Computed values

When MnPd6In (P4/mmm) is calculated with r2SCAN, the ΔE_hull is 20 meV atom⁻¹, the cohesive energy is 4.19 eV atom⁻¹, the electronic density of states at the Fermi level N(EF) is 0.79 per eV per atom, the bare electronic specific heat coefficient γ is 14.80 mJ/(mol K²) and the ρ_calc is 10.9 g cm⁻³. We ran r2SCAN on Pd12Au3Al (P4/mmm) and found that its ΔE_hull is 10 meV atom⁻¹, its cohesive energy is 4.15 eV atom⁻¹, its electronic density of states at the Fermi level N(EF) is 1.01 per eV per atom, its bare electronic specific heat coefficient γ is 38.2 mJ/(mol K²), its ρ_calc is 12.87 g cm⁻³ and its formation energy per atom including spin-orbit coupling is -0.210 eV atom⁻¹.